Calculated properties

PdCs2H4 in #136 by r²SCAN+rVV10 → average volume per atom 23.6 Å^3/atom